DFT results

| Formula | Space group | Theory | Result |
|---|---|---|---|
| sodium strontium lanthanum selenide NaSr2LaSe4 | P2/m, no. 10 | RS-DDH+SOC | calculated smallest direct gap 2.542 eV |
| Sc4N2S3 | C2/m, no. 12 | r2SCAN meta-GGA | distance to the next valence band 0.50 eV |